- tetragonal Cu2ZnGeSe4 (I-4): r2SCAN+rVV10 ΔHf -0.4 eV atom⁻¹